{"compound": "trigonal Fe2SeTe", "space_group": "P-3m1", "method": "PW91", "unit cell volume [Å³]": 147.5, "number of formula units Z": 2}
{"compound": "zinc-blende HgS", "method": "DFT-PBE", "unit cell volume [Å³]": 217.9, "number of atoms in the cell": 8}
{"compound": "Cr3SnO8", "space_group": "Pmmm", "method": "PET-OMat-S (machine-learned potential)", "conventional cell volume (12 atoms) [Å³]": 128.4}
{"compound": "orthorhombic PdAu3In", "space_group": "Cmcm", "method": "DFT-PBEsol", "volume of the conventional unit cell (20 atoms) [Å³]": 341.0}
{"compound": "tetragonal La4Cu4O4SeS3", "space_group": "P4mm", "method": "DFT-r2SCAN", "unit-cell volume [Å³]": 275.5, "number of atoms in the cell": 16}
{"compound": "wurtzite ZnO", "method": "DFT-PBEsol", "volume of the conventional unit cell (Z = 2) [Å³]": 47.12}
{"compound": "Rh5Si3", "space_group": "Pbam", "method": "DFT-r2SCAN", "volume of the unit cell [Å³]": 211.3, "number of formula units Z": 2}
{"compound": "orthorhombic YNiIn2", "space_group": "Cmcm", "method": "DFT-PBEsol", "unit cell volume [Å³]": 320.7, "number of formula units Z": 4}
{"compound": "Ti3V2N5", "space_group": "P63/mmc", "method": "DFT-PBEsol", "unit-cell volume [Å³]": 179.2, "number of atoms in the cell": 20}
{"compound": "tetragonal NbTaCr2N2", "space_group": "P4mm", "method": "PET-OMat-S (machine-learned potential)", "unit cell volume [Å³]": 67.71, "number of formula units Z": 1}
{"compound": "tetragonal BeMg3Se4", "space_group": "I-42m", "method": "DFT-r2SCAN", "conventional cell volume [Å³]": 380.0, "number of formula units Z": 2}
{"compound": "PbSbO2Cl", "space_group": "Cmcm", "method": "r²SCAN+rVV10", "unit cell volume [Å³]": 371.0, "number of formula units Z": 4}
{"compound": "trigonal Ta2Os", "space_group": "P-3m1", "method": "DFT-r2SCAN", "unit cell volume [Å³]": 49.51, "number of atoms in the cell": 3}
{"compound": "rhombohedral LiCuO2", "space_group": "R-3m", "method": "r²SCAN+U", "cell volume (hexagonal axes, 12 atoms) [Å³]": 102.5}
{"compound": "rhombohedral Ag3Al4", "space_group": "R-3m", "method": "DFT-r2SCAN", "volume of the conventional unit cell (hexagonal axes, Z = 3) [Å³]": 345.7}
{"compound": "rock-salt CsCl", "space_group": "Fm-3m", "method": "MACE-MPA-0+D3(BJ) (machine-learned potential)", "cell volume [Å³]": 335.7, "number of atoms in the cell": 8}
{"compound": "monoclinic Pd3Au2SnAs2", "space_group": "Cm", "method": "DFT-r2SCAN", "remark": "doubtful: it relaxed to a cell whose proportions differ from the given one's by over 8%", "conventional cell volume (16 atoms) [Å³]": 292.7, "volume per atom [Å³]": 18.29}
{"compound": "cubic MgAl", "space_group": "Fd-3m", "method": "DFT-PBE", "unit cell volume [Å³]": 622.8, "number of formula units Z": 16}
{"compound": "trigonal As5P3", "space_group": "P3m1", "method": "rVV10", "cell volume V (8 atoms) [Å³]": 193.3}
{"compound": "orthorhombic InLa2", "space_group": "Cmcm", "method": "DFT-PBEsol", "unit cell volume [Å³]": 378.5, "number of atoms in the cell": 12}
{"compound": "monoclinic Fe7PbO12", "space_group": "C2/m", "method": "PBE+U", "unit-cell volume [Å³]": 436.4, "number of formula units Z": 2}
{"compound": "trigonal CrMo5N6", "space_group": "P-3m1", "method": "DFT-PBE", "volume of the unit cell (Z = 1) [Å³]": 116.8}
{"compound": "Ta5As4", "space_group": "I4/m", "method": "AM05", "volume of the conventional unit cell (18 atoms) [Å³]": 324.9, "volume per atom [Å³]": 18.05}
{"compound": "tetragonal TaMoN", "space_group": "P4/nmm", "method": "WC", "volume of the conventional unit cell [Å³]": 73.50, "number of formula units Z": 2}
{"compound": "tetragonal AgMgBeAlTe4", "space_group": "I-4", "method": "DFT-HSE06", "volume of the conventional unit cell [Å³]": 465.0, "number of atoms in the cell": 16}
{"compound": "orthorhombic FeC4O4", "space_group": "Ibam", "method": "r²SCAN+rVV10", "unit-cell volume (36 atoms) [Å³]": 488.3}
{"compound": "MnS", "space_group": "I-4m2", "method": "DFT-r2SCAN", "unit cell volume [Å³]": 85.18, "number of formula units Z": 2, "volume per atom [Å³]": 21.30}
{"compound": "monoclinic K2CuIn3Se6", "space_group": "C2/c", "method": "HSE06+D3", "remark": "it relaxed far from the starting structure", "conventional cell volume (96 atoms) [Å³]": 2652}
{"compound": "cubic ScCd2Zn", "space_group": "Fm-3m", "method": "mBEEF", "unit cell volume (16 atoms) [Å³]": 311.1}
{"compound": "orthorhombic PbZrO3", "space_group": "Pnma", "method": "MACE-MPA-0 (machine-learned potential)", "cell volume [Å³]": 292.5, "number of atoms in the cell": 20}
{"compound": "GdBi22Cu8ScO48", "space_group": "C2", "method": "r²SCAN+U", "unit cell volume (160 atoms) [Å³]": 2382, "volume per atom [Å³]": 14.89}
{"compound": "trigonal Ti2CoPd2Si4", "space_group": "P-3m1", "method": "DFT-PBEsol", "unit cell volume (9 atoms) [Å³]": 136.9, "volume per atom [Å³]": 15.22}